Ta<sub>3</sub>Pb in I-42m, (110) biaxial strain, ε = -1.5% / GGA-PBEsol / cell volume per atom: 19.3 Å3/atom
K2PbO3 in P63/mcm / r²SCAN / electron density-of-states effective mass: 0.41 m_e / effective density of states at the conduction band edge at 300 K: 6.6e+18 cm^-3 / energy difference between the first and second conduction bands: 0.57 eV / m<sub>h</sub>: 10 m_e / hole density-of-states effective mass: 21 m_e / effective density of states in the valence band at 300 K: 2.3e+21 cm^-3
La12Co7Al in R-3 / r²SCAN / E<sub>form</sub>: -0.01 eV atom⁻¹
double perovskite La<sub>2</sub>MgGeO<sub>6</sub> / HSE06 / computed band gap E<sub>g</sub>: 5.99 eV